| compound | symmetry | theory | HSE06 bulk modulus [GPa] | G_HSE06 [GPa] | E (HSE06) [GPa] |
|---|---|---|---|---|---|
| Fr2Te | Fm-3m | HSE06 | 10 | 4 | 10 |